Simulation summary

Task: estimate the r²SCAN result for SrHgOSe [P63mc].
Answer: electrons per atom (filled shells, Hg 5d) 9.9, band centre from the valence band top (filled shells, Hg 5d) -6.36 eV, electrons per atom (filled shells, O 2p) 5.3, band centre from the valence band top (filled shells, O 2p) -1.87 eV, electrons per atom (filled shells, Se 4p) 5.1 and band centre from the valence band top (filled shells, Se 4p) -2.11 eV

Task: estimate the r²SCAN result for CaGeAs [P4/nmm].
Answer: electrons per atom (filled shells, Ge 4s) 1.6, band centre from the Fermi level (filled shells, Ge 4s) -8.21 eV, electrons per atom (filled shells, Ge 4p) 2.6, electrons per atom (filled shells, As 4s) 1.7, band centre from the Fermi level (filled shells, As 4s) -10.55 eV and electrons per atom (filled shells, As 4p) 4.4

Task: estimate the r²SCAN result for MoFeNiRh [I-4m2].
Answer: electrons per atom (filled shells, Rh 4d) 8.2 and band centre from the Fermi level (filled shells, Rh 4d) -3.46 eV

Task: estimate the r²SCAN+U result for Na2BaNpF8 [I-4m2].
Answer: electrons per atom (filled shells, F 2p) 5.6 and band centre from the valence band top (filled shells, F 2p) -3.09 eV

Task: estimate the r²SCAN+rVV10 result for C12H8Cl2N4Pd [P21/c].
Answer: electrons per atom (filled shells, H 1s) 0.6, band centre from the valence band top (filled shells, H 1s) -6.53 eV, electrons per atom (filled shells, Cl 3p) 5.5 and band centre from the valence band top (filled shells, Cl 3p) -2.12 eV

Q: What does r²SCAN+rVV10 give for Ge2I3Br [C2/m]?
A: The electrons per atom (filled shells, Ge 4s) is 2.0, the band centre from the valence band top (filled shells, Ge 4s) is -6.54 eV, the electrons per atom (filled shells, Ge 4p) is 1.8, the electrons per atom (filled shells, I 5p) is 5.1, the band centre from the valence band top (filled shells, I 5p) is -2.13 eV and the electrons per atom (filled shells, Br 4p) is 5.3.

Q: What does r²SCAN give for Pd5Au2Bi [I4/mmm]?
A: The electrons per atom (filled shells, Bi 6p) is 3.0 and the band centre from the Fermi level (filled shells, Bi 6p) is -4.62 eV.

Task: estimate the r²SCAN result for BaSiH6 [R-3m].
Answer: electrons per atom (filled shells, Ba 5p) 6.0, band centre from the valence band top (filled shells, Ba 5p) -12.00 eV, electrons per atom (filled shells, Si 3p) 2.7, band centre from the valence band top (filled shells, Si 3p) -3.86 eV, electrons per atom (filled shells, H 1s) 1.3 and band centre from the valence band top (filled shells, H 1s) -2.57 eV